At the r2SCAN+U and HSE06 level, monoclinic KMnF4 (space group P2_1/c) shows an ε∞ of 2.25, an ionic permittivity of 4.02, a refractive index n of 1.50, an optical birefringence of 0.018, a below-bandgap Fresnel reflectance of 0.040 and an electronic dipole polarizability of 6.00 Å³ per formula unit. At the r2SCAN+rVV10 level, a neutral S interstitial in HfSnPt2S8 (space group P1) (24-atom cell, from the pure elements) (remark: doubtful: it includes the strain energy of another functional's geometry) shows a defect formation energy of 1.21 eV. According to DFT (r2SCAN), a-Ta-Ir (50 at.% Ir, balance Ta) (remark: a learned potential made the glass; some cells are partly ordered; this method failed its lab check) has a κe + κL at 100 K of 1.64 W m-1 K-1, a κe + κL at 150 K of 2.28 W m-1 K-1, a κe + κL at 200 K of 2.90 W m-1 K-1, a κe + κL at 250 K of 3.51 W m-1 K-1, a κe + κL at 400 K of 5.35 W m-1 K-1 and a κe + κL at 500 K of 6.61 W m-1 K-1. At the hybrid DFT (HSE06) level, rhombohedral Cd4Zn3S6Se (space group R3m) shows a computed Eg of 1.75 eV. According to r2SCAN+rVV10 with HSE06 band edges, GeSe(100) [Pnma]/Sr4P2O(001) [I4/mmm] has a valence band offset of GeSe with respect to Sr4P2O of 0.33 eV and a conduction band offset of GeSe with respect to Sr4P2O of -0.24 eV. At the r2SCAN+rVV10 level, monoclinic Cs2Pu2HfSe6 (space group C2/m) shows a magnitude of the Pu spin magnetic moment with spin-orbit coupling of 4.64 Bohr magnetons and a net spin magnetisation including spin-orbit coupling of 9.72 μB per formula unit. According to DFT (r2SCAN), monoclinic GdZn3O4 (space group P2_1/m) has a volume per atom of 12.9 Å³/atom. According to r2SCAN with HSE06 band edges, Ca on the Pd site (Ca_Pd) in orthorhombic Ca2PdO4 (space group Pbam) (chemical potentials set by the host's decomposition products) (remark: further charges may be stable) has a ΔEf(q = -1) with the Fermi energy at the VBM of 3.98 eV and a ΔEf(q = -2) with the Fermi energy at the VBM of 4.74 eV. At the DFT (r2SCAN) level, tetragonal GePb4C4Sn (space group I-4) shows a heat of formation of 1.10 eV atom⁻¹. According to DFT (r2SCAN), a (11-22)-oriented surface of hexagonal Ti2Mn3Al (space group P6_3/mmc) has an E_vac − EF of 4.02 eV. At the HSE06 + SOC level, holes in ZrTiO4 (space group P2/c) shows a maximum power factor per unit relaxation time (PF/τ) at 300 K of 16 ×10¹⁰ W/(m K² s), a maximum power factor per unit relaxation time (PF/τ) at 600 K of 43 ×10¹⁰ W/(m K² s) and a maximum power factor per unit relaxation time (PF/τ) at 900 K of 59 ×10¹⁰ W/(m K² s). At the r2SCAN with HSE06 band edges level, substitutional N on the O site (N_O) in monoclinic BiSb3O9 (space group P2_1/m) (crystallographic site 4f, (x, y, z) = (0.27, 0.54, 0.47)) shows a zero-phonon line (ZPL) for electron capture at q = 0 of 2.57 eV, an E_rel (e⁻ capture at q = 0) of 0.87 eV, an avg. phonon energy (e⁻ capture at q = 0) of 53 meV, a Huang–Rhys factor S (lower bound, electron capture, q = 0) of 16.3, a classical CC-diagram barrier to nonradiative electron trapping by a defect of charge 0 of 0.83 eV and a PL band maximum ħω_max for radiative capture of a CBM electron in charge state 0 of 1.70 eV.